{"formula": "HfTa₂TiSi₂", "sg": "Pmc2₁", "xc": "hybrid DFT (HSE06)", "calculated band gap [eV]": 0.00}
{"formula": "AlSb", "case": "biaxially strained by -3.6% in the (001) plane", "xc": "DFT (r2SCAN)", "calculated band gap [eV]": 1.15, "experimental value": "unstrained AlSb (F-43m): band gap 1.62 eV (300 K)"}